DFT results

Task: estimate the DFT-r2SCAN result for Na2Ni2NpS4 (C2/m).
Answer: modulus of the Ni atomic spin moment with SO coupling 0.84 μ_B and modulus of the Np atomic spin moment with SO coupling 2.83 μ_B

Task: estimate the DFT-r2SCAN result for CuTi₂₇N₂₁ (Cm).
Answer: E_form -1.70 eV/atom

Q: What does DFT-r2SCAN give for ZrAuZn2 (P4/mmm)?
A: The volume per atom is 17.2 Å^3/atom.

Q: What does DFT-r2SCAN give for PtGeSi (P2₁/c)?
A: The shear modulus is 34.3 GPa, the Young's modulus (Y) is 94.9 GPa, the lateral contraction ratio ν is 0.38, the density is 9.28 g/cm^3, the bulk modulus B is 131 GPa and the A^U is 2.2.

Q: What does r2SCAN+rVV10 give for P3̄m1 Ge₂Sb₂Te₅(0001) with a R3̄m Bi₂Te₂S(0001) overlayer?
A: The ideal work of separation is 0.32 J/m^2 and the shortest nearest-neighbor distance across the interface is 3.91 Å.

Q: What does DFT-r2SCAN give for Th₂Au(211) (I4/mcm) (outermost layer Au, subsurface Th)?
A: The E_vac − EF is 3.46 eV.

Q: What does DFT-r2SCAN give for PtAg2Zn5 (I4/mmm)?
A: The shortest Pt–Zn bond length is 2.66 Å, the closest Zn–Zn contact distance is 2.66 Å and the shortest Ag–Zn bond length is 2.77 Å.

Q: What does r2SCAN with HSE06 band edges give for F on the Se site in Zn₂SeS (P3m1)?
A: The trap level Et − Ev (+/-) is 2.08 eV and the trap depth Ec − Et (+/-) is 0.58 eV.

Task: estimate the DFT (LDA) result for ScAsS (P4/nmm) (remark: doubtful: it includes the strain energy of another functional's geometry).
Answer: E_form -1.50 eV/atom

Task: estimate the DFT-r2SCAN result for MgFeRh (P4/nmm).
Answer: volume dependence of the magnetic moment, ∂ln m/∂ln V 0.30 and bulk modulus B 86.5 GPa

Task: estimate the r2SCAN+SOC result for hole transport in Na₃BiO₄ (P2/c) (remark: The holes are so heavy that they may hop rather than move in bands, which the calculation assumes).
Answer: maximum PF/τ at 300 K 15 ×10¹⁰ W/(m K² s), maximum PF/τ at 600 K 16 ×10¹⁰ W/(m K² s) and maximum PF/τ at 900 K 15 ×10¹⁰ W/(m K² s)

Task: estimate the DFT-r2SCAN result for La3Pd7B2 (R-3m).
Answer: Fermi-level density of states 0.57 per eV per atom